Computed values

When Pm-3m ZrRu(110) on P213 ZrOS(110) is calculated with r2SCAN+rVV10 with HSE06 band edges (remark: this method failed a lab check: a barrier's change between two metals on one substrate), the Schottky barrier height for electrons is 0.56 eV and the Schottky barrier height for holes is 2.92 eV.
We ran r2SCAN+rVV10 with HSE06 band edges on Tl(0001) on PbF2(110) (fluorite structure) and found that its Schottky barrier height for electrons is 2.01 eV.
When P-31c Ti3O(10-10) on Pnma GdGaO3(110) is calculated with r2SCAN+rVV10 with HSE06 band edges (remark: this method failed a lab check: a barrier's change between two metals on one substrate; 4f levels left out), the Schottky barrier height for electrons is 1.69 eV and the Schottky barrier height for holes is 4.13 eV.
When Fm-3m Ca(100) on Cmcm Sr3Sn2O7(100) is calculated with r2SCAN+rVV10 with HSE06 band edges (remark: this method failed a lab check: a barrier's change between two metals on one substrate), the Schottky barrier height for electrons is -0.20 eV and the Schottky barrier height for holes is 4.33 eV.